HSE06 hybrid DFT run on K3Ba2PaS6 (C2/m, no. 12) finished: calculated band gap = 3.34 eV